Computed values

Ta3NiPt (Fmm2, No. 42) was studied in HSE06, where its unit cell volume (20 atoms) equals 320.1 Å³.
rock-salt InN (Fm-3m) was studied in WC, where its unit cell volume equals 100.7 Å³ and its number of formula units Z equals 4.
Within SevenNet-l3i5+D3(BJ) (machine-learned potential), Ca2GaTaO6 (I4/m) is found to have a unit cell volume (Z = 2) of 233.9 Å³.
CuPt-ordered InGaSb2 was studied in GGA-PBE, where its unit cell volume (hexagonal axes) equals 399.2 Å³, its number of atoms in the cell equals 12 and its volume per atom equals 33.27 Å³.
Within MACE-MPA-0 (machine-learned potential), Sr2HfRuO6 (C2/m, No. 12) is found to have a unit cell volume (20 atoms) of 265.4 Å³.
MgZn3Se4 (Pmn21, No. 31) was studied in r²SCAN, where its unit cell volume equals 378.1 Å³ and its number of formula units Z equals 2.
Sc2GeO4 (Fd-3m, No. 227) was studied in PET-OMat-S (machine-learned potential), where its unit cell volume (56 atoms) equals 753.2 Å³.
Within r²SCAN, BaCu4Se3 (Cmcm, No. 63) is found to have a unit cell volume of 640.3 Å³ and a number of atoms in the cell of 32.
Hf3Ti5Si8 (Pm, No. 6) was studied in GGA-PBE, where its unit cell volume (16 atoms) equals 254.0 Å³.
Within r²SCAN+rVV10, Th2Cu2Sn (Cmmm, No. 65) is found to have a unit cell volume (Z = 2) of 226.2 Å³.
Zn2BC2 (I4/mmm, No. 139) was studied in MS-B86bl, where its unit cell volume equals 107.6 Å³ and its number of formula units Z equals 2.
Within r²SCAN, Ca2LaCu6 (P6/mmm, No. 191) is found to have a unit cell volume of 179.4 Å³ and a number of atoms in the cell of 9.
Within r²SCAN, La2Ir4AuSb3 (P-4m2, No. 115) is found to have a unit cell volume of 213.9 Å³ and a number of formula units Z of 1.
TiZr2N3 (P-3m1, No. 164) was studied in PET-OMat-S (machine-learned potential), where its unit cell volume equals 67.85 Å³ and its number of atoms in the cell equals 6.
YZnSiN3 (Cc, No. 9) was studied in PET-OMat-S (machine-learned potential), where its unit cell volume (Z = 4) equals 302.9 Å³ and its volume per atom equals 12.62 Å³.
Within PET-OMAD-S (machine-learned potential), Cs2SnCl4Br2 (I4/mmm, No. 139) is found to have a unit cell volume (18 atoms) of 581.0 Å³.
Li2SrCu2As2 (R-3m, No. 166) was studied in r²SCAN, where its unit cell volume (hexagonal axes) equals 373.6 Å³ and its number of atoms in the cell equals 21.
MoTeSe (P-3m1) was studied in r²SCAN+rVV10, where its unit cell volume equals 139.0 Å³ and its number of atoms in the cell equals 6.
Within MACE-MPA-0 (machine-learned potential), V7InN2 (P4/mmm) is found to have a unit cell volume of 127.3 Å³, a number of formula units Z of 1 and a volume per atom of 12.73 Å³.
Sc3AlO6 (Pna21, No. 33) was studied in HSE06, where its unit cell volume (Z = 4) equals 443.6 Å³ and its volume per atom equals 11.09 Å³.
Li4BaMg2 (I4/mmm, No. 139) was studied in r²SCAN+rVV10, where its unit cell volume equals 369.5 Å³, its number of formula units Z equals 2 and its volume per atom equals 26.39 Å³.
Within PET-OMat-S (machine-learned potential), CsCl-type GdAg (Pm-3m) is found to have a unit cell volume of 50.09 Å³ and a number of atoms in the cell of 2.
Within GGA-PBEsol, HfWO5 (I4mm, No. 107) is found to have a unit cell volume (14 atoms) of 268.5 Å³.
BaSrIn (F-43m, No. 216) was studied in AM05, where its unit cell volume (Z = 4) equals 549.9 Å³.
In5Sc3N8 (P-42m, No. 111) was studied in SevenNet-l3i5 (machine-learned potential), where its unit cell volume equals 247.5 Å³ and its number of formula units Z equals 1.
Within optB88-vdW, ScGa2AlN4 (P-4m2) is found to have a unit cell volume (8 atoms) of 96.74 Å³.
TaNi6Cd (P4/mmm, No. 123) was studied in r²SCAN, where its unit cell volume (Z = 1) equals 98.10 Å³.
Rb2UHfO6 (P4/mmm, No. 123) was studied in r²SCAN, where its unit cell volume (Z = 1) equals 149.7 Å³.
Within r²SCAN+rVV10, Pb3Bi2Te6 (R-3m) is found to have a unit cell volume (hexagonal axes, 33 atoms) of 1140 Å³.
Within r²SCAN, Ba7HfN6 (Pbcn) is found to have a unit cell volume of 1301 Å³ and a number of atoms in the cell of 56.
Within r²SCAN+rVV10, FeZnO2 (P4mm, No. 99) (remark: doubtful: it relaxed to a cell whose proportions differ from the given one's by over 8%) is found to have a unit cell volume (4 atoms) of 51.68 Å³.
Within GGA-PBEsol, BaAg2 (P6/mmm) is found to have a unit cell volume (3 atoms) of 85.10 Å³.